r²SCAN+SOC run on orthorhombic Ti2Pb (space group Cmcm) finished: DOS near E_F (about ±0.4 eV) = 0.919 states/eV per atom
vdW-DF-cx run on monoclinic Ta9Sn2Pb (space group C2/m), biaxially strained by -2.4% in the (100) plane finished: DOS near E_F (about ±0.4 eV) = 0.743 states/eV per atom
HSE run on tetragonal Zr2NiAl8 (space group P4/mmm), Ni-site Co (Co_Ni), 1/4 substitution finished: DOS near E_F (about ±0.4 eV) = 0.301 states/eV per atom
SOGGA run on monoclinic BaCuMnSe3 (space group P21/m) finished: DOS near E_F (about ±0.4 eV) = 0.395 states/eV per atom, spin polarization near E_F = 78.07 %, highest spin magnetic moment among all atomic sites = 3.684 μ_B
WC run on AlB2-type HfB2 (space group P6/mmm), Te substituting for B, 1 in 16 finished: DOS near E_F (about ±0.4 eV) = 0.270 states/eV per atom
GGA-PBEsol run on trigonal YGaGe (space group P3m1) finished: DOS near E_F (about ±0.4 eV) = 0.193 states/eV per atom
rev-vdW-DF2 run on orthorhombic Ta2NbWSe8 (space group Pmm2), biaxially strained by +3% in the (010) plane finished: DOS near E_F (about ±0.4 eV) = 0.615 states/eV per atom, E_strained − E_unstrained = 22.36 meV per atom, direction-averaged in-plane stress σ_ip (positive for tension) = 5.352 GPa
TM run on tetragonal La2AuCu2 (space group P4/mbm) finished: DOS near E_F (about ±0.4 eV) = 0.786 states/eV per atom
GGA-PBEsol run on NaCl-type HgPo finished: DOS near E_F (about ±0.4 eV) = 0.549 states/eV per atom
DFT-LDA run on Sc2Te (space group P4/nmm) finished: DOS near E_F (about ±0.4 eV) = 1.044 states/eV per atom
SG4 run on rhombohedral Ti2GaC (space group R3m) finished: DOS near E_F (about ±0.4 eV) = 0.419 states/eV per atom
r²SCAN run on orthorhombic La2Ru2Al (space group Immm), neutral Ru vacancy defect (Vac_Ru), cell size N_atoms = 35 finished: DOS near E_F (about ±0.4 eV) = 0.680 states/eV per atom
r²SCAN+SOC run on hexagonal Ca2PtGe3 (space group P6/mmm), Ca-site Na (Na_Ca) (next to 8 Ge and 4 Pt), 1/8 substitution finished: DOS near E_F (about ±0.4 eV) = 0.266 states/eV per atom
r²SCAN+SOC run on rhombohedral Y3Sc2 (space group R-3m) finished: DOS near E_F (about ±0.4 eV) = 1.618 states/eV per atom
LDA (VWN) run on trigonal Co7Ni2Cu (space group P3m1), Co-site Ru (Ru_Co) (site 4 of 7), 14.3% Ru doping finished: DOS near E_F (about ±0.4 eV) = 1.136 states/eV per atom, spin polarization near E_F = -41.17 %, net spin magnetic moment per cell = 10.29 μ_B, highest spin magnetic moment among all atomic sites = 1.664 μ_B
DFT-LDA run on orthorhombic Ag2Rh2Pt5 (space group Imm2) finished: DOS near E_F (about ±0.4 eV) = 1.430 states/eV per atom